orthorhombic Ag2SiO3(001) on hexagonal CdSe(10-10)
functional: r2SCAN+rVV10
work of separation: 1.29 J/m²
shortest distance across: 2.15 Å
interface dipole: 0.163 eV

orthorhombic Ru2Si(010) on cubic InAs(110)
functional: r2SCAN+rVV10
remark: this method failed a lab check: work of separation
work of separation: 2.19 J/m²

tetragonal BaCu2O2(100) on rhombohedral GeSb2Te4(0001)
functional: r2SCAN+rVV10
work of separation: 0.53 J/m²
shortest distance across: 2.53 Å
interface dipole: -0.79 eV

P63/mcm Zr5Ge3(10-10) on Fd-3m MgAl2O4(110)
functional: r2SCAN+rVV10
remark: this method failed a lab check: work of separation
work of separation: 2.19 J/m²

tetragonal CuAlSe2(110) on tetragonal ZnGeAs2(110)
functional: r2SCAN+rVV10
work of separation: 1.37 J/m²
shortest distance across: 2.33 Å
interface dipole: 0.04 eV

P63/mmc Ta3AlC2(0001) on P63/mmc SrAgP(10-10)
functional: r2SCAN+rVV10
remark: this method failed a lab check: work of separation
work of separation: 2.37 J/m²

β-ZrMo2O8(001) on tetragonal CuInS2(110)
functional: r2SCAN+rVV10
work of separation: 0.584 J/m²
shortest distance across: 2.21 Å
interface dipole: 0.00482 eV

MgCu2-type NdPt2(100) on tetragonal WSi2(110)
functional: r2SCAN+rVV10
work of separation: 3.33 J/m²
shortest distance across: 2.32 Å
contact potential: 0.03 eV

tetragonal TeO2(110) on trigonal Nd2O2S(0001)
functional: r2SCAN+rVV10
work of separation: 0.67 J/m²
shortest distance across: 2.35 Å
interface dipole: 0.37 eV

orthorhombic AuSn4(001) on cubic CeO2(111)
functional: r2SCAN+rVV10
remark: this method failed a lab check: work of separation
work of separation: 0.929 J/m²

Im-3m Fe(110) on F-43m GaP(110)
functional: r2SCAN+rVV10
remark: this method failed a lab check: work of separation
work of separation: 2.88 J/m²

P21/m MoTe2(001) on Fm-3m HfO2(111)
functional: r2SCAN+rVV10
remark: this method failed a lab check: work of separation
work of separation: 0.45 J/m²